cubic pyrochlore Y₂Ge₂O₇, Cl(O) defect, 48f (0.42, 0.12, 0.12), growth conditions giving the lowest defect formation energy | r2SCAN with HSE06 band edges | formation energy with Fermi level at valence band top (charge +1) -0.29 eV | formation energy with Fermi level at valence band top (charge -1) 9.95 eV
SiAsTe₃ (R3̄), I(Te) defect, under the most favorable growth conditions for the defect | r2SCAN+rVV10 with HSE06 band edges (remark: further charges may be stable) | formation energy with Fermi level at valence band top (charge +1) 0.80 eV | formation energy with Fermi level at valence band top (charge -1) 2.80 eV
CdZnSe2 (R3m), Li on Cd's site, in the growth that favours it most | r2SCAN+rVV10 with HSE06 band edges | formation energy with Fermi level at valence band top (charge +1) 1.36 eV | formation energy with Fermi level at valence band top (charge 0) 0.88 eV | formation energy with Fermi level at valence band top (charge -1) 0.96 eV
BeZnSn₂As₄ (I4̄), Cr(Sn) defect, 2d position, fractional coordinates 0, 0.5, 0.75, optimal growth conditions for forming this defect | r2SCAN with HSE06 band edges | formation energy with Fermi level at valence band top (charge 0) 1.28 eV | formation energy with Fermi level at valence band top (charge -1) 1.73 eV | formation energy with Fermi level at valence band top (charge -2) 2.83 eV
3R-copper gallium oxide, Pr atom occupying a Cu lattice site, in the growth that favours it most | r2SCAN with HSE06 band edges (remark: further charges may be stable) | formation energy with Fermi level at valence band top (charge +2) 1.65 eV
CaY₂ZrO₆ (R3), V(Zr) defect, under the most favorable growth conditions for the defect | r2SCAN with HSE06 band edges | formation energy with Fermi level at valence band top (charge +4) 3.18 eV | formation energy with Fermi level at valence band top (charge +3) 3.58 eV | formation energy with Fermi level at valence band top (charge +2) 4.77 eV | formation energy with Fermi level at valence band top (charge 0) 7.31 eV | formation energy with Fermi level at valence band top (charge -1) 8.87 eV | formation energy with Fermi level at valence band top (charge -2) 10.68 eV
Cd₄TeSe₃ (P4̄3m), Seᵢ defect, under the most favorable growth conditions for the defect | r2SCAN+rVV10 with HSE06 band edges | formation energy with Fermi level at valence band top (charge +3) 2.23 eV | formation energy with Fermi level at valence band top (charge +2) 1.37 eV | formation energy with Fermi level at valence band top (charge +1) 1.45 eV | formation energy with Fermi level at valence band top (charge 0) 1.65 eV | formation energy with Fermi level at valence band top (charge -1) 3.90 eV
Li3SmSb2 (P-3m1), interstitial Sb, in the growth that favours it most | r2SCAN with HSE06 band edges (remark: further charges may be stable) | formation energy with Fermi level at valence band top (charge 0) 3.36 eV | formation energy with Fermi level at valence band top (charge -1) 3.37 eV
MgZnSe2 (Pmn21), Al on Mg's site, in the growth that favours it most | r2SCAN+rVV10 with HSE06 band edges | formation energy with Fermi level at valence band top (charge +1) -1.86 eV | formation energy with Fermi level at valence band top (charge 0) 1.11 eV | formation energy with Fermi level at valence band top (charge -1) 4.24 eV
BeGeP₂ (I4̄2d), Geᵢ defect, under the most favorable growth conditions for the defect | r2SCAN with HSE06 band edges (remark: further charges may be stable) | formation energy with Fermi level at valence band top (charge +1) 4.27 eV | formation energy with Fermi level at valence band top (charge 0) 4.92 eV
HgCdS₂ (Pmn2₁), F(S) defect, 2a position (0, 0.42, 0.12), optimal growth conditions for forming this defect | r2SCAN+rVV10 with HSE06 band edges | formation energy with Fermi level at valence band top (charge +1) -0.02 eV | formation energy with Fermi level at valence band top (charge 0) 1.22 eV | formation energy with Fermi level at valence band top (charge -1) 2.48 eV
CdZn3Se4 (P-43m), Se vacancy, in the growth that favours it most | r2SCAN with HSE06 band edges | formation energy with Fermi level at valence band top (charge +2) -0.52 eV | formation energy with Fermi level at valence band top (charge +1) 1.03 eV | formation energy with Fermi level at valence band top (charge 0) 1.91 eV | formation energy with Fermi level at valence band top (charge -1) 4.27 eV | formation energy with Fermi level at valence band top (charge -2) 6.38 eV
Hg₂ZnS₃ (Cmc2₁), V(Hg) defect, under the most favorable growth conditions for the defect | r2SCAN with HSE06 band edges (remark: further charges may be stable) | formation energy with Fermi level at valence band top (charge +4) 0.13 eV | formation energy with Fermi level at valence band top (charge +2) 0.68 eV | formation energy with Fermi level at valence band top (charge +1) 1.58 eV | formation energy with Fermi level at valence band top (charge 0) 1.86 eV | formation energy with Fermi level at valence band top (charge -2) 3.00 eV
Cu2MgSiSe4 (Pmn21), Al on Si's site, in the growth that favours it most | r2SCAN with HSE06 band edges | formation energy with Fermi level at valence band top (charge 0) 0.91 eV | formation energy with Fermi level at valence band top (charge -1) 1.02 eV
B1 BaS, F(S) defect, under the most favorable growth conditions for the defect | r2SCAN+rVV10 with HSE06 band edges | formation energy with Fermi level at valence band top (charge +1) -2.25 eV | formation energy with Fermi level at valence band top (charge 0) 0.83 eV
CuZn2AlS4 (I-42m), Cu vacancy, in the growth that favours it most | r2SCAN with HSE06 band edges | formation energy with Fermi level at valence band top (charge +1) 1.86 eV | formation energy with Fermi level at valence band top (charge 0) 1.09 eV | formation energy with Fermi level at valence band top (charge -1) 1.27 eV
BaIn₂O₄ (P2₁/c), Sn(In) defect, Wyckoff 4e, fractional coordinates (0.08, 0.24, 0.19), defect formation energy minimized over allowed chemical potentials | r2SCAN with HSE06 band edges | formation energy with Fermi level at valence band top (charge +1) -2.20 eV | formation energy with Fermi level at valence band top (charge 0) 0.49 eV
Cs₂Ac₂ZrSe₆ (C2/m), V(Se) defect, 8j site at (0.21, 0.15, 0.69), most favorable growth conditions for the defect | r2SCAN+rVV10 with HSE06 band edges (remark: further charges may be stable) | formation energy with Fermi level at valence band top (charge +2) -1.42 eV | formation energy with Fermi level at valence band top (charge +1) 0.39 eV
B1 MgO, Li(Mg) defect, under the most favorable growth conditions for the defect | r2SCAN with HSE06 band edges (remark: further charges may be stable) | formation energy with Fermi level at valence band top (charge 0) 1.28 eV | formation energy with Fermi level at valence band top (charge -1) 2.49 eV
GaAlO₃ (R32), V(Ga) defect, under the most favorable growth conditions for the defect | r2SCAN with HSE06 band edges | formation energy with Fermi level at valence band top (charge +2) 3.46 eV | formation energy with Fermi level at valence band top (charge +1) 4.55 eV | formation energy with Fermi level at valence band top (charge -2) 9.06 eV | formation energy with Fermi level at valence band top (charge -3) 11.87 eV
Cd₂TeSe (I4̄2d), N(Se) defect, under the most favorable growth conditions for the defect | r2SCAN+rVV10 with HSE06 band edges | formation energy with Fermi level at valence band top (charge +1) 4.17 eV | formation energy with Fermi level at valence band top (charge 0) 3.47 eV | formation energy with Fermi level at valence band top (charge -1) 3.52 eV
Sr4Ta2O9 (P63/m), O vacancy, site 12i at 0.08 0.35 0.6, in the growth that favours it most | r2SCAN with HSE06 band edges | formation energy with Fermi level at valence band top (charge +2) -5.83 eV | formation energy with Fermi level at valence band top (charge +1) -2.52 eV | formation energy with Fermi level at valence band top (charge 0) 1.45 eV | formation energy with Fermi level at valence band top (charge -1) 6.76 eV | formation energy with Fermi level at valence band top (charge -2) 12.40 eV
ZrO₂ (Pca2₁), Pt(Zr) defect, under the most favorable growth conditions for the defect | r2SCAN with HSE06 band edges | formation energy with Fermi level at valence band top (charge -4) 15.37 eV
Cu₃VTe₃S (R3m), S(Te) defect, under the most favorable growth conditions for the defect | r2SCAN with HSE06 band edges | formation energy with Fermi level at valence band top (charge 0) 0.14 eV